Calculated properties

InHCl (I4/mmm) | r²SCAN with spin–orbit coupling | spin splitting of the valence band: 0.00 meV | VB spin-splitting coefficient α: 0.00 eV Å | CB spin splitting: 0.00 meV | linear spin-splitting coefficient of the conduction band: 0.00 eV Å
tetragonal O4SiTi (I-4m2, no. 119) | AM05 (remark: doubtful) | electron effective mass m*: 1.03 m_0
cubic Ga3Mg (Pm-3m, no. 221) | PBEsol | density of states within about 0.2 eV of the Fermi energy: 0.352 states/eV per atom | direction-averaged Drude plasma frequency: 9.634 eV | ρ_0λ averaged over transport directions: 7.438 10⁻¹⁶ Ω m²
a-H33Si67 (1.836 g/cc) | r²SCAN+rVV10 (remark: a learned potential made the glass; the alloy has partly unmixed; this method failed its lab check; its conductivities tend to be low) | AF thermal conductivity at 100 K: 0.289 W/(m·K) | AF thermal conductivity at 150 K: 0.369 W/(m·K) | AF thermal conductivity at 200 K: 0.418 W/(m·K) | AF thermal conductivity at 250 K: 0.448 W/(m·K) | AF thermal conductivity at 400 K: 0.491 W/(m·K) | AF thermal conductivity at 500 K: 0.503 W/(m·K)
rhombohedral CaO3Sn (R-3, no. 148), neutral missing calcium atom, under calcium-rich conditions | r2SCAN | change in net magnetisation: 0.0 μB
Ruddlesden-Popper F7K3Zn2 | r2SCAN | bulk-to-shear modulus ratio: 2.23 | longitudinal sound velocity: 5.24 km s⁻¹ | transverse sound velocity: 2.78 km s⁻¹ | average speed of sound: 3.10 km s⁻¹ | Debye temperature (Θ_D): 380 K | minimum lattice thermal conductivity: 1.0 W/(m·K)
BiGeScTe4, atomically thin sheet, +3% in-plane biaxial strain | HSEsol | calculated energy band gap: 1.07 eV
orthorhombic Sb2Sc3Te (Immm, no. 71) | r²SCAN+rVV10 | resistivity × MFP, worst axis: 25.0 ×10⁻¹⁶ Ω m²